Compound  Space group  Method  Cell volume [Å³]  Number of atoms in the cell
Ag1 Al2 Cu1 O4  No. 82  MACE-MPA-0 (machine-learned potential)  196.5  16